{"compound": "Ba2UVS6", "space_group": "Fm-3m", "method": "r²SCAN", "total DOS at the Fermi energy calculated with SOC [per eV per atom]": 0.32}